Task: estimate the r2SCAN result for AgAuCl4 (C2/c).
Answer: total magnetic moment 0.00 μB/formula unit

Task: estimate the r2SCAN result for FeSb (Pbcm).
Answer: magnetic moment 0.00 μB/formula unit

Task: estimate the r²SCAN+U result for Cr2OF3 (C2/c).
Answer: total magnetization 3.0 μB per formula unit

Q: What does r2SCAN give for YSeS (P2₁/c)?
A: The magnetic moment per formula unit is 0.00 μB.

Task: estimate the r2SCAN result for Mo₂Co₅Ir (Amm2) (remark: other calculations of this phase find no net moment).
Answer: magnetic moment 3.30 μB/formula unit

Q: What does r2SCAN give for LiSr6Ga6TaO18 (R-3)?
A: The net moment per formula unit is 0.00 μB.

Q: What does r²SCAN+D4 give for niobium(III) oxide (C2/c)?
A: The total magnetic moment is 0.00 μB/formula unit.

Task: estimate the r2SCAN result for Ca₇La₅Os₄O₂₄ (P1) (remark: the magnetic order is undecided).
Answer: magnetic moment 1.00 μB/formula unit

Task: estimate the r2SCAN result for ThInPo (I4/mmm).
Answer: total magnetic moment per formula unit 0.00 μB

Q: What does PBEsol give for GdFe₂B₂ (I4/mmm)?
A: The total magnetic moment is 8.13 μB per formula unit.

Q: What does r2SCAN give for Y₅Pt₂O₁₂ (C2/m) (remark: the magnetic order is undecided)?
A: The total magnetization per formula unit is 1.00 μB.

Q: What does HSE06 give for Fe₄Sn₃ (I4/mmm) (remark: another spin order may be lower)?
A: The magnetic moment is 11.72 μB/formula unit.